Computed values

| formula | symmetry | functional | result |
|---|---|---|---|
| cubic Cr3Sn | Pm-3n | AM05 | conventional cell volume (Z = 2) 105.3 Å³ |
| tetragonal AlIn2N2P | I-4m2 | GGA-PBEsol | unit cell volume (Z = 2) 193.8 Å³; volume per atom 16.15 Å³ |
| NbSiAs | P4/nmm | GGA-PBEsol | volume of the unit cell 95.10 Å³; number of atoms in the cell 6 |
| monoclinic NaMnO2 (sodium manganese dioxide) | C2/c | r²SCAN | volume of the unit cell (16 atoms) 168.3 Å³ |
| tetragonal CdZnTe2 | I-42d | SCAN+rVV10 | unit cell volume 495.0 Å³; number of formula units Z 4 |
| orthorhombic Sr2Cd2Zn | Immm | r²SCAN | conventional cell volume 297.5 Å³; number of atoms in the cell 10; volume per atom 29.75 Å³ |
| layered LiRhO2 | R-3m | MS2 | unit-cell volume (hexagonal axes, 12 atoms) 114.5 Å³ |
| triclinic Rb4Mg2S5 | P1 | r²SCAN+rVV10 | unit cell volume 332.0 Å³; number of atoms in the cell 11; volume per atom 30.18 Å³ |
| tetragonal RuBeGe | P4/nmm | r²SCAN | unit-cell volume 75.96 Å³; number of formula units Z 2 |
| tetragonal Ca3HfPt4 | P4/mmm | r²SCAN | unit cell volume 162.9 Å³; number of formula units Z 1 |
| orthorhombic SrCu2GeSe4 | Ama2 | r²SCANh | cell volume V 763.5 Å³; number of atoms in the cell 32 |
| tetragonal TiMnRuSn | I-4m2 | r²SCAN | conventional cell volume (Z = 2) 126.5 Å³; volume per atom 15.81 Å³ |
| rhombohedral Nd2MgSiO6 | R-3 | r²SCAN | unit cell volume (hexagonal axes, Z = 3) 322.5 Å³ |
| rhombohedral Co4Ni3 | R-3m | r²SCAN | volume of the unit cell (hexagonal axes, Z = 3) 222.8 Å³; volume per atom 10.61 Å³ |
| tetragonal Ag2CdVTe4 | I-42m | GGA-PBEsol | cell volume V 487.8 Å³; number of atoms in the cell 16; volume per atom 30.49 Å³ |
| tetragonal Ta5MnRu4 | P4/mmm | r²SCAN | unit cell volume 154.4 Å³; number of atoms in the cell 10 |
| orthorhombic MoSnS2Te2 | Imm2 | SevenNet-l3i5 (machine-learned potential) | volume of the conventional unit cell (24 atoms) 686.2 Å³ |
| tetragonal Y2Pd2Pb | P4/mbm | vdW-DF-cx | volume of the unit cell 219.7 Å³; number of atoms in the cell 10; volume per atom 21.97 Å³ |
| monoclinic Ge2Mg2S3Te | Cm | PET-MAD-S 1.6 (machine-learned potential) | volume of the unit cell 348.2 Å³; number of formula units Z 2 |
| tetragonal Ti3W5Ir2 | P4/mmm | r²SCAN | cell volume (10 atoms) 154.8 Å³ |
| tetragonal AgAlGeSe4 | I-4 | r²SCAN+rVV10 | unit cell volume 347.5 Å³; number of formula units Z 2 |
| hexagonal LaZrB4 | P6/mmm | mBEEF | volume of the conventional unit cell (6 atoms) 70.39 Å³ |
| rhombohedral Sc3Ga2N5 | R-3m | GGA-PBEsol | cell volume V (hexagonal axes) 313.2 Å³; number of formula units Z 3; volume per atom 10.44 Å³ |
| cubic TiTaCu2 | Fm-3m | r²SCAN | conventional cell volume (16 atoms) 233.6 Å³ |